According to r2SCAN+rVV10 with HSE06 band edges, cubic Na2Se(111)/P-AuBr(001) has a VBO (Na2Se relative to AuBr) of 0.757 eV and a CBO (Na2Se relative to AuBr) of 1.20 eV.
At the DFT (r2SCAN) level, orthorhombic PtAuIn in Pmc21, orthorhombic shows a Bader volume averaged over Pt sites of 19.5 Å3, a Bader volume averaged over Au sites of 24.7 Å3 and a Bader volume averaged over In sites of 18.6 Å3.
According to r2SCAN+U, BeCr2O4 in Fd-3m has a calculated E_gap of 3.2 eV.
According to r2SCAN with independent particles and HSE06's gap, at long wavelengths, LuZn3P3 in P63/mmc (gap: HSE06, wavelength: 589, thickness: 500) has a static refractive index in the independent-particle approximation of 3.28 and a zero-frequency birefringence at the independent-particle level of 0.017.
At the DFT (r2SCAN) level, BeCdSeTe in Pmm2 (+1% uniaxial strain along [001]) shows a volume of 26 Å3/atom.
According to HISS, hexagonal Ta4InGeN2 in P-6m2, hexagonal (at the lattice parameters of V4InGeN2) has a calculated E_gap of 0.0 eV.
At the r2SCAN shifted to the HSE06 gap level, orthorhombic La3BiO7 in Cmcm, orthorhombic shows a long-wavelength refractive index of 2.07, an ion-clamped dielectric constant of 4.31, a n(589 nm) of 2.15, a double refraction at long wavelengths of 0.015, an optical birefringence at 589 nm of 0.012 and an Abbe's number of 18.
According to DFT (r2SCAN), orthorhombic Ba2Ag3In5 in Ibam, orthorhombic has a volume of 28 Å3/atom.